formula; symmetry; system; functional; longest distance from Pt to its first shell of neighbours [Å]; change in volume [%]
orthorhombic NiPtGeSi; Pmm2; external pressure of 7.5 GPa; DFT-r2SCAN; 2.814; -4.320